First-principles data

Crystal, Space group, Theory, Result
PuPS4, P-1, r²SCAN+rVV10 shifted to the HSE06 gap, "calculated onset energy in excess of the band gap E_g 0.02 eV; direct absorption onset at α = 10 μm⁻¹ 4.25 eV; direct optical absorption coefficient α at λ = 589 nm 0.00 per μm; ideal solar cell efficiency η (thickness L = 0.5 μm, direct absorption) 7.9 %"
Na4NiRhO6, C2, DFT (r2SCAN), average spin moment m_s per Ni site including the moments it induces 0.88 μ_B; average spin moment m_s per Rh site including the moments it induces 1.88 μ_B
La2NiBi intermetallic, Pnma, r²SCAN+rVV10, absolute value of eQV_zz/h at the bismuth nucleus 118 MHz; position of the highest-frequency peak in the bismuth NQR spectrum 19.1 MHz
yttrium nickel ruthenium silicide (Y4Ni3RuSi4), P-4m2, DFT (r2SCAN), E_form -0.82 eV/atom